| Formula | Space group | System | Functional | Result |
|---|---|---|---|---|
| NiRhAs4 | P2_1/c | - | r2SCAN meta-GGA | ε2^inter(0.5 eV) 58; ε2^inter(0.75 eV) 29; ε2^inter(1 eV) 19; ε2^inter(1.25 eV) 20; ε2^inter(1.5 eV) 25; ε2^inter(2 eV) 29 |
| PtGe2 | Pnnm | - | r2SCAN meta-GGA | unscreened Drude plasma energy 4.35 eV; minimum principal-axis bare plasma energy ħω_p,min 3.83 eV; percentage of solar radiation absorbed by an opaque slab 50 %; light transmittance τv of a 10 nm layer 28 %; mean imaginary part of the interband dielectric function from 800 to 2500 nm 22 |
| C34H30N4O2 | P-1 | - | HSE06 hybrid DFT | calculated band-gap energy 4.42 eV |
| Sc5NbC4 | C2/m | - | r2SCAN meta-GGA | width of the energy range where the principal components of Re ε differ in sign 0.00 eV; mean imaginary part of the interband dielectric function from 800 to 2500 nm 24 |
| LaTc4Ge2 | Cmmm | - | r2SCAN meta-GGA | resistivity–mean free path product along the worst axis 75.3 ×10⁻¹⁶ Ω m² |
| BaAg4Al | P-6m2 | - | r2SCAN meta-GGA | color coordinate L* 88; color coordinate a* -4; yellowness (b*) 24; chroma (C*ab) 24 |
| NbRuGe | P-62m | - | r2SCAN meta-GGA | density of electronic states at εF 0.75 per eV per atom |
| Tl3Ba2US6 | C2/m | - | r²SCAN+rVV10 | electron effective mass 4.90 m₀ |
| CdHgS2(100) surface | Pna2_1 | 3.6 Å film | HSE06 hybrid DFT | mean nearest-neighbour distance 2.456 angstrom; film thickness t from the outermost nuclear positions 1.720 angstrom; minimum distance between any two atoms 2.456 angstrom |
| Zr3Co2Zn | P4/mmm | - | r2SCAN meta-GGA | C11 203 GPa; C12 85.6 GPa; C13 92.3 GPa; C33 184 GPa; C44 63.8 GPa; C66 71.6 GPa |
| RuRh3 | Cmmm | - | HSE06 hybrid DFT | E_f 0.04 eV/atom |
| KPdGa2Ge | C222_1 | - | r²SCAN+rVV10 | magnetic moment per atom 0.00 μB/atom |
| Zr3P2O3 | Cmcm | - | SevenNet-l3i5 (machine-learned potential) | wavenumber of the lowest-lying optical phonon at the Brillouin zone centre (negative if imaginary) -265.3 cm^-1 |
| SrLa2S2F4 | I4/mmm | -1% biaxial strain in the (001) plane | HSE06 hybrid DFT | εzz (z normal to the (001) plane) 0.903 % |
| Ti2MoGe | P4/mmm | - | r2SCAN meta-GGA | color coordinate L* 79; color coordinate a* 2; yellowness (b*) -1; chroma (C*ab) 2 |
| TiNbCu2Si4 | P4mm | - | r2SCAN meta-GGA | C11 288 GPa; C12 117 GPa; C13 94.3 GPa; C33 241 GPa; C44 132 GPa; C66 143 GPa |